Simulation summary

Y5Ir2Ge (space group I4/mcm, No. 140) by DFT (r2SCAN) => formation energy from the elements -0.8 eV atom⁻¹
MgCu2(111) [Fd-3m] deposited on AlAsO4(0001) [P3121] by r2SCAN+rVV10 => shortest nearest-neighbour distance across the interface 1.94 Å, interface dipole -1.06 eV
AuGeBi (space group P3m1, No. 156) by DFT (PBEsol) => bulk elastic modulus 54 GPa
Mg5Pd6Bi (space group Cmmm, No. 65) by DFT (r2SCAN) => small-sphere absorption in water over the 400–700 nm range 27 μm²/μm³, small-sphere absorption in water over the 700–1350 nm range 4.2 μm²/μm³
CuU3O10 (space group P-1, No. 2) by DFT (r2SCAN) => B/G 2.30, speed of longitudinal sound waves 4.46 km s⁻¹, shear wave velocity 2.34 km s⁻¹, Debye velocity 2.62 km s⁻¹, Debye temperature TD 318 K, minimum lattice thermal conductivity 0.85 W/mK
WOI3 (space group P42/mnm, No. 136) by r2SCAN+U+rVV10 => rigidity modulus 19.5 GPa, Young's modulus 48.0 GPa, Poisson's ratio 0.23, ρ_calc 6.32 g/cc, incompressibility K 17.5 GPa, elastic anisotropy (universal index) 8.0
HfTiMn4 (space group F-43m, No. 216), neutral Hf-on-Ti antisite defect, 24-atom cell by DFT (r2SCAN) (remark: doubtful) => average nearest-neighbor outward relaxation at the defect site 0.015 Å, largest atomic shift in the host crystal 0.027 Å
BaPdSn3 (space group I4mm, No. 107) by DFT (r2SCAN) => pressure derivative of the highest mode frequency 6.0 cm-1/GPa, Grueneisen coefficient of the highest-lying vibrational mode 2.30, min. Grüneisen γ (modes ≥ 50 cm-1) 0.8, elastic bulk modulus 61 GPa
Zn4Ga2Al (space group R-3m) by DFT (r2SCAN) => lightness in the CIE L*a*b* color space 95, colour parameter a* 0.00, colour coordinate b* -1, chroma (C*ab) 1
half-Heusler TiPtGe (space group F-43m, No. 216), temperature: 300 by DFT (PBEsol) => phonon contribution to the thermal conductivity along c at 300 K (Peierls–Boltzmann equation, GGA-PBEsol) 27.53 W/mK
Hf3NiPd2Al3 (space group P-62m, No. 189) by DFT (r2SCAN) => lightness in the CIE L*a*b* color space 79, colour parameter a* 0.00, colour coordinate b* 3, chroma (C*ab) 3
CsSrBi (space group P4/nmm, No. 129), at 3 GPa by DFT (r2SCAN) => electron effective mass m* 0.20 m_e